Calculated properties

Calculations on rhombohedral Cl3Ge [R-3, rhombohedral] with rev-vdW-DF2 yield a magnetic moment of 0.00 μB/formula unit.
Calculations on monoclinic zinc aluminum telluride (Zn3Al2Te6) [C2, monoclinic] with HSEsol yield a magnetic moment per formula unit of 0.00 μB.
Calculations on triclinic lanthanum cobalt aluminum oxide (LaCo2AlO5) [P1, triclinic] with r²SCAN+U yield a net magnetic moment per formula unit of 0.00 μB.
Calculations on hexagonal strontium magnesium silicide (SrMgSi) [P6_3/mmc, hexagonal] with LDA yield a magnetic moment of 0.00 μB per formula unit.
Calculations on monoclinic hafnium titanium tantalum oxide (Hf2TiTaO8) [P2/m, monoclinic] with LAK (remark: another spin order may be lower) yield a net moment of 0.6 μB per formula unit.
Calculations on MnCoPdNi [Pmmm] with PBEsol (remark: another spin order may be lower) yield a total magnetic moment per formula unit of 5.50 μB.
With PBE, we obtain for Fe2Co2PtNi3 [P4mm] (remark: another spin order may be lower) a net magnetic moment of 11.22 μB/formula unit.
With r2SCAN, we obtain for orthorhombic GeNaO4V [Pnma, orthorhombic] a net magnetic moment per formula unit of 0.00 μB.
With r2SCAN, we obtain for cubic Lu-Re-Ru-Al compound Lu2ReRu3Al2 [Pn-3m, cubic] a magnetic moment of 0.61 μB per formula unit.
Calculations on RbAlS2 [C2/c] with r²SCAN+rVV10 yield a total magnetic moment of 0.00 μB/formula unit.
Calculations on monoclinic Co-Ir compound Co5Ir3 [C2/c, monoclinic] with r2SCAN yield a total magnetic moment of 10.82 μB/formula unit.
With AM05+SOC, we obtain for orthorhombic Al-Co-Rh-Ni compound AlCoRhNi [Pmmm, orthorhombic] (remark: another spin order may be lower) a magnetic moment of 2.00 μB/formula unit.
Calculations on trirutile iron(III) tellurate with r²SCAN+U yield a total spin moment per formula unit of 0.00 μB.
Calculations on Cd2Sb2O7 [Imma] with r²SCAN+rVV10 yield a magnetic moment of 0.00 μB per formula unit.
Calculations on NiZnZrO4 [C2] with r2SCAN (remark: another spin order may be lower) yield a net moment per formula unit of 1.00 μB.
With r²SCAN+rVV10, we obtain for In2SbSe5 [C2/m] a magnetic moment per formula unit of 0.00 μB.
With PBEsol, we obtain for ScZr2In [I4/mmm] a magnetic moment of 0.00 μB/formula unit.
Calculations on monoclinic FMoO2 [Cm, monoclinic] with r²SCAN+U yield a magnetic moment of 0.00 μB/formula unit.
Calculations on L12 CoPt3 with r2SCAN yield a net magnetic moment of 2.90 μB per formula unit.
With r2SCAN, we obtain for akimotoite (magnesium metasilicate) [R-3, rhombohedral] a net magnetic moment of 0.00 μB per formula unit.
Calculations on trigonal Sc-Zr-Tc-Zn compound Sc3Zr4Tc16Zn [P3m1, trigonal] with r2SCAN yield a magnetic moment of 0.00 μB per formula unit.
Calculations on orthorhombic lithium manganese nitride (Li2MnN2) [Ibam, orthorhombic] with r2SCAN yield a total spin moment of 0.00 μB per formula unit.
With PBEsol, we obtain for tetragonal Sc-Ti-Mo-Al compound ScTi3Mo2Al2 [P-4m2, tetragonal] a net magnetic moment of 0.00 μB/formula unit.
With r2SCAN, we obtain for orthorhombic Fe-Rh-Al compound Fe8Rh3Al [Imm2, orthorhombic] a total magnetic moment of 24.80 μB/formula unit.
Calculations on monoclinic vanadium silver fluoride (V2AgF8) [P2_1/c, monoclinic] with r2SCAN (remark: another spin order may be lower) yield a total spin moment of 3.00 μB/formula unit.
Calculations on rhombohedral Y-Mg-Ni compound Y2MgNi16 [R3m, rhombohedral] with r2SCAN yield a net magnetic moment of 6.99 μB per formula unit.
With LDA+U, we obtain for rutile VO2 [P42/mnm] a total magnetic moment of 1.00 μB per formula unit.
With r2SCAN, we obtain for orthorhombic antiperovskite Ba3OSi a magnetic moment per formula unit of 0.00 μB.
Calculations on triclinic AsCuO4Pb [P-1, triclinic] with r²SCAN+U yield a magnetic moment per formula unit of 0.00 μB.
With r2SCAN, we obtain for hexagonal titanium rhodium carbide (Ti3RhC2) [P6_3/mmc, hexagonal] a net magnetic moment of 0.00 μB per formula unit.
Calculations on monoclinic silicon dibromide dichloride (SiBr2Cl2) [P2_1/c, monoclinic] with rev-vdW-DF2 yield a magnetic moment of 0.00 μB/formula unit.
Calculations on tetragonal lead iron molybdenum oxide (Pb2FeMoO6) [P4/mmm, tetragonal] with TPSS (remark: another spin order may be lower) yield a magnetic moment per formula unit of 3.59 μB.